First-principles data

DyFeSi [P4/nmm, #129] / r2SCAN (remark: 4f moments left out) / total spin moment per formula unit: 0.00 μB
BaSrV2O6 [P-6m2, #187] / PBEsol / total spin moment per formula unit: 0.44 μB
TiPdSi [Pnma, #62] / r2SCAN / total spin moment per formula unit: 0.00 μB
Cu5Sn2S7 [C2, #5] / PBE / total spin moment per formula unit: 0.00 μB